| crystal | space group | functional | splitting of the top two valence bands [eV] |
|---|---|---|---|
| tetragonal LiCu2SbS4 | I-42m, No. 121 | r2SCAN | 0.00 |
| C7H16N2O | P21212 | r2SCAN+rVV10 | 0.00 |